[GGA-PBEsol] cubic perovskite CsCdBr3: bulk modulus = 30 GPa
[GGA-PBEsol] zincblende MgTe: bulk modulus = 36 GPa
[PET-OMAD-S (machine-learned potential)] cubic BaF2 [Fm-3m, #225]: bulk modulus = 63 GPa; vs measured: bulk modulus = 58.1 GPa (adiabatic)
[r²SCAN] Lu3PS3 [Pm-3m, #221]: bulk modulus = 87 GPa
[LDA] ordered NaI0.75Br0.25 [Pm-3m, #221]: bulk modulus = 22 GPa
[GGA-PBEsol] B2AlAs3 [I-4m2]: bulk modulus = 109 GPa
[GGA-PBE] ordered Cs0.75Rb0.25Br [Pm-3m, #221]: bulk modulus = 11 GPa
[r2SCAN+rVV10] TlAl2AsO6 [P312, #149]: bulk modulus = 84 GPa
[GGA-PBEsol] Ti3VCN3 [P4mm]: bulk modulus = 299 GPa
[PET-OMAD-S (machine-learned potential)] TaVMoP3 [P-6]: bulk modulus = 197 GPa
[r²SCAN] BaB2Se4 [I4/m, #87]: bulk modulus = 27 GPa
[r²SCAN] WCoGe [Pnma, #62], non-spin-polarized: bulk modulus = 239 GPa